Calculated properties

Compound & Symmetry & Case & Theory & Remark & Result \\
\hline
Mn3CoGa4 & P4/mmm & +2% biaxial strain in the (110) plane & PET-OMat-S (machine-learned potential) & - & volume 13 Å³ per atom \\
tetragonal BiZr$_2$O$_2$ & I4/mmm & - & r²SCAN & - & density 8.63 g/cm³; energy above competing phases 67 meV/atom; cohesive energy 6.24 eV/atom; states at Fermi level 0.30 per eV per atom \\
orthorhombic CaAg$_2$Ga & Pnma & (301)-oriented surface & r²SCAN & - & surface energy 0.9 J/m² \\
orthorhombic CdZn$_2$SSe$_2$ & C222 & - & Stillinger-Weber (force field) & - & volume 22 Å³ per atom \\
Ruddlesden-Popper Ba$_4$Zr$_3$S$_{10}$ & I4/mmm & electron transport & r2SCAN with spin–orbit coupling & The undoped crystal's own electrons and holes change the coefficient by 10 μV/K or more up to 10¹⁸ per cm³ at 900 K, and the second set's often at heavier doping and lower temperature too. Those values hang on the gap, and on giving electrons and holes the same relaxation time. r2SCAN usually makes a gap too narrow. HSE06 gives these bands a gap of 1.18 eV & Seebeck coefficient at 300 K (doping 1e+18 per cm³) -440 μV/K; Seebeck coefficient at 300 K (doping 1e+19 per cm³) -243 μV/K; Seebeck coefficient at 300 K (doping 1e+20 per cm³) -66 μV/K \\
tetragonal Cs$_4$CaF$_5$ & I4/m & neutral $\mathrm{Ca_{i}}$, vs. pure elements, 30 atoms/cell & DFT-LDA & doubtful: it includes the strain energy of another functional's geometry & formation energy 1.8 eV \\
monoclinic Tl$_2$PuSbSe$_4$ & P2/m & - & HSE & - & calculated band gap 1.1 eV \\
tetragonal TiTaRhIr & I$\bar{4}$m2 & - & r²SCAN & - & permittivity at 633 nm (ε1) 11; permittivity at 633 nm (ε2) 24 \\
cubic PdCu$_4$Sn & F$\bar{4}$3m & - & HSE & - & lowest optical phonon at the zone centre (negative if imaginary) 50.74 cm⁻¹ \\
monoclinic Pd$_3$Cu$_{19}$Ag$_2$Au$_{12}$ & C2/m & - & r²SCAN & - & bulk modulus 156 GPa \\
orthorhombic ScInS$_3$ & Cmc2$_1$ & - & Boltzmann equation in r2SCAN+rVV10 & - & share of the lattice thermal conductivity that is tunnelling between modes at 300 K by the Boltzmann equation in r2SCAN 2.26 %; ratio of the best direction's lattice thermal conductivity to the worst's at 300 K by the Boltzmann equation in r2SCAN 5.94; lattice thermal conductivity in r2SCAN with dispersion forces at 300 K in the worst direction 1.39 W/(m K); mean width of the phonons, as a share of their frequency, in r2SCAN with dispersion forces at 300 K 1.8 %; mean lattice thermal conductivity at 300 K by the Boltzmann equation in r2SCAN 5.19 W/(m K) \\
trigonal Fe$_2$Co$_3$In & P$\bar{3}$m1 & - & r²SCAN & - & formation energy 0.0 eV per atom \\
monoclinic CdSnSbP & Cc & electron transport & r2SCAN with spin–orbit coupling & The undoped crystal's own electrons and holes change the coefficient by 10 μV/K or more up to 10¹⁸ per cm³ at 600 K and up to 10¹⁸ at 900 K, and the second set's often at heavier doping and lower temperature too. Those values hang on the gap, and on giving electrons and holes the same relaxation time. r2SCAN usually makes a gap too narrow. HSE06 gives these bands a gap of 0.56 eV & Seebeck coefficient at 900 K (doping 1e+18 per cm³) -148 μV/K; Seebeck coefficient at 900 K (doping 1e+19 per cm³) -146 μV/K; Seebeck coefficient at 900 K (doping 1e+20 per cm³) -147 μV/K \\
tetragonal Sr$_2$Pd$_4$CuAs$_3$ & P$\bar{4}$m2 & - & r²SCAN & - & interband ε2 (3 eV) 8.4; interband ε2 (5 eV) 5.5 \\
InAsO4 & I41/amd & - & r²SCAN & without LO-TO splitting & highest zone-center phonon frequency 892 cm⁻¹ \\
rhombohedral LiSbF$_6$ & R$\bar{3}$ & $\mathrm{S_{F}}$, Δμ at the growth limit of lowest defect ΔH$_f$ & r2SCAN with HSE06 band edges & further charges may be stable & formation energy with Fermi level in mid gap 2.37 eV \\